crystal, symmetry, method, remark, result
lanthanum yttrium oxide LaYO3, #156, SevenNet-l3i5 (machine-learned potential), -, volume of the conventional unit cell 76.53 Å³; number of formula units Z 1
InSI, R3m, r2SCAN+rVV10, -, cell volume V (hexagonal axes) 262.3 Å³; number of atoms in the cell 9; volume per atom 29.14 Å³
intermetallic Mg6AgIn3, #11, r2SCAN, -, volume of the unit cell (Z = 2) 433.0 Å³
InBP2, #115, PBEsol+D3(BJ), -, cell volume V 68.32 Å³; number of atoms in the cell 4
Fe5SbAs3, #44, PBEsol, -, unit cell volume 249.0 Å³; number of formula units Z 2; volume per atom 13.83 Å³
Th3B2C3, #10, r2SCAN, -, unit cell volume (8 atoms) 129.5 Å³
sphalerite-type CdSe, -, BLYP, -, volume of the unit cell (Z = 4) 252.4 Å³
wurtzite InAs, #186, HISS, -, unit cell volume (4 atoms) 111.5 Å³
cesium magnesium iodide Cs2MgI4, #139, r2SCAN, -, volume of the conventional unit cell 654.7 Å³; number of atoms in the cell 14
yttrium nickel tin selenide Y2NiSnSe6, #60, r2SCAN+rVV10, -, cell volume V 900.0 Å³; number of atoms in the cell 40; volume per atom 22.50 Å³
CO2, Fd-3m, LDA, -, unit cell volume 247.2 Å³; number of formula units Z 8
Cu5In, P-6m2, PET-MAD-S 1.6 (machine-learned potential), -, volume of the conventional unit cell 81.85 Å³; number of atoms in the cell 6; volume per atom 13.64 Å³
cobalt platinum nickel silicide Co2PtNiSi4, #6, PET-OMat-S (machine-learned potential), -, unit cell volume 102.2 Å³; number of atoms in the cell 8; volume per atom 12.78 Å³
Cd4ZnSeTe4, #160, PET-OMat-S (machine-learned potential), -, "unit-cell volume (hexagonal axes, 30 atoms) 1009 Å³"
NbMoPt4, Pmmm, PBEsol, -, unit-cell volume 91.19 Å³; number of atoms in the cell 6
ordered Si0.5Ge0.25Sn0.25, #115, PBEsol, -, unit cell volume 96.03 Å³; number of atoms in the cell 4
CdZn5S3Se3, #156, Stillinger-Weber (force field), -, volume of the unit cell (12 atoms) 266.2 Å³
intermetallic NiCuIn4, #123, HSE06, -, volume of the conventional unit cell (6 atoms) 121.8 Å³; volume per atom 20.31 Å³
Zn2Ni11O13, Immm, r2SCAN+U, -, unit cell volume (Z = 2) 480.5 Å³
intermetallic EuSn2, #164, HSE06, doubtful: it relaxed to a cell whose proportions differ from the given one's by over 8%, volume of the conventional unit cell 96.21 Å³; number of formula units Z 1; volume per atom 32.07 Å³
SbGaF6, R-3, HSE06, -, unit cell volume (hexagonal axes) 384.4 Å³; number of formula units Z 3
Fe2O3, R-3c, rigid-ion Morse (force field), -, "unit cell volume (hexagonal axes, Z = 6) 285.2 Å³; volume per atom 9.506 Å³"
AlPSiS, #156, r2SCAN+rVV10, -, cell volume (4 atoms) 85.14 Å³
K3NbSe4, P-421c, PBE, -, unit cell volume (16 atoms) 545.6 Å³; volume per atom 34.10 Å³